compound  space group  functional  conventional cell volume [Å³]  number of atoms in the cell
TaNbInC (tantalum niobium indium carbide)  P-6m2  r2SCAN+SOC  125.4  8